Calculated properties

PBEsol gives GaGePt$_{6}$ (I$\bar{4}$2m) a conventional cell volume (16 atoms) of 238.1 Å³.

HISS gives ordered Ba$_{0.5}$Sr$_{0.5}$ (Pm$\bar{3}$m) a conventional cell volume of 126.1 Å³ and a number of atoms in the cell of 2.

PBEsol predicts that Ga$_{4}$P$_{3}$Sb (P$\bar{4}$3m) has a conventional cell volume of 176.2 Å³ and a number of formula units Z of 1.

MS1 gives InAl4N3As2 (I-4m2) a conventional cell volume of 304.7 Å³ and a number of atoms in the cell of 20.

r2SCAN gives AgO$_{5}$SSc (C2/c) a conventional cell volume of 417.7 Å³ and a number of formula units Z of 4.

PBE predicts that MoN$_{3}$Ta$_{2}$ (P$\bar{6}$) has a conventional cell volume of 68.16 Å³, a number of formula units Z of 1 and a volume per atom of 11.36 Å³.

r2SCAN predicts that Ir$_{7}$Re$_{2}$Ru$_{3}$ (Amm2) has a conventional cell volume (Z = 2) of 337.2 Å³.

r2SCAN+rVV10 gives LiRbS (P4/nmm) a conventional cell volume (Z = 2) of 138.2 Å³ and a volume per atom of 23.04 Å³.

PET-MAD-S 1.6 (machine-learned potential) predicts that BMo (I4$_{1}$/amd) has a conventional cell volume (16 atoms) of 164.9 Å³ and a volume per atom of 10.31 Å³.

MACE-MPA-0 (machine-learned potential) predicts that AsGa$_{3}$Sb$_{2}$ (I$\bar{4}$m2) has a conventional cell volume of 333.0 Å³ and a number of atoms in the cell of 12.

PBE gives BaSrSnTiO6 (Pmm2) a conventional cell volume of 136.4 Å³ and a number of formula units Z of 1.

PBEsol gives Cd$_{2}$Mg$_{6}$S$_{5}$Te$_{3}$ (P3m1) a conventional cell volume (16 atoms) of 427.0 Å³ and a volume per atom of 26.69 Å³.